Simulation summary

RbCuPuS3 (Cmcm, No. 63) by r2SCAN+rVV10 shifted to the HSE06 gap → zero-frequency electronic refractive index 2.63, clamped-ion dielectric permittivity ε(∞) 6.89, refractive index n (λ = 589 nm) 3.19, Δn(λ → ∞) 0.680, Δn at 589 nm 1.301, absorption threshold for vertical transitions at α = 1 μm⁻¹ 1.71 eV
C18H16O5S (P-1) by r2SCAN+rVV10 → volume 9.3 Å³ per atom
Ga4SnS7 (Pc), on the r2SCAN structure by G0W0 from r2SCAN, plus r2SCAN's shift by spin-orbit coupling → calculated minimum direct band gap 3.94 eV; vs experiment: band gap = 3.1 eV (monoclinic)
Fe2RhPt (P4/mmm, No. 123) by r2SCAN with spin–orbit coupling → Fe orbital magnetic moment (spin quantization axis along c) 0.057 μB
Co2MnSi (P4/mmm, No. 123) by r²SCAN → spectral reflectance R(λ) at 450 nm 51 %, spectral reflectance R(λ) at 550 nm 47 %, spectral reflectance R(λ) at 633 nm 44 %, spectral reflectance R(λ) at 650 nm 43 %
Os (0001) on top of TaN (10−11) (ε-TaN structure) by r2SCAN+rVV10 → interfacial work of separation 3.95 J m-2, min(W_sep, 2γ_metal) 3.95 J m-2, θc 85 °, interfacial spacing d 1.73 Å
NiPd3 (Pnnm, No. 58) by HSE → calculated energy band gap 0.00 eV
NiC6ON2H4Cl2 (P2/c, No. 13) by HSE → calculated energy band gap 2.46 eV